DFT results

orthorhombic PtSi (space group Pnma); MACE-MPA-0 (machine-learned potential); conventional cell volume (Z = 4): 121.4 Å³
hexagonal CoCu (space group P-6m2); GGA-PBE; cell volume (2 atoms): 22.94 Å³
monoclinic Ca4AsCl5 (space group C2/m); r2SCAN+rVV10; unit cell volume (Z = 2): 547.0 Å³
Na2PdC2 (space group Pnnm); r²SCAN; cell volume V (Z = 2): 181.9 Å³
orthorhombic Si2GeSn (space group Pmm2); PET-MAD-S 1.6 (machine-learned potential); cell volume V (8 atoms): 192.8 Å³
SrGa2Ge (space group Pnma); r²SCAN; conventional cell volume: 366.4 Å³; number of atoms in the cell: 16; volume per atom: 22.90 Å³
monoclinic MgMnMo2O8 (space group P2); r²SCAN; cell volume V (Z = 1): 132.4 Å³; volume per atom: 11.04 Å³
monoclinic PbMg3Zn2Se6 (space group Cm); WC; unit cell volume: 603.3 Å³; number of atoms in the cell: 24
monoclinic Co3PtTe8 (space group C2/m); r2SCAN+rVV10; unit cell volume: 556.1 Å³; number of formula units Z: 2; volume per atom: 23.17 Å³
tetragonal Cs2TeCl4Br2 (space group I4/mmm); GGA-PBEsol; volume of the conventional unit cell: 595.1 Å³; number of atoms in the cell: 18; volume per atom: 33.06 Å³
monoclinic RbK5Na4Lu14O26 (space group Pm); r2SCANh; volume of the conventional unit cell: 718.5 Å³; number of atoms in the cell: 50
wurtzite InP (space group P63mc); GGA-PBEsol; unit-cell volume (Z = 2): 101.5 Å³
orthorhombic tungsten pentoxide (space group Cmmm); r²SCAN; cell volume (Z = 2): 184.5 Å³; volume per atom: 13.18 Å³
USb (space group Fm-3m); r²SCAN; conventional cell volume (8 atoms): 258.6 Å³; volume per atom: 32.33 Å³
hexagonal dinickel phosphide; r2SCAN+D3; unit cell volume: 96.30 Å³; number of atoms in the cell: 9; volume per atom: 10.70 Å³
vacancy-ordered double perovskite rubidium hexabromotellurate (space group Fm-3m); GGA-PBEsol; unit cell volume: 1227 Å³; number of atoms in the cell: 36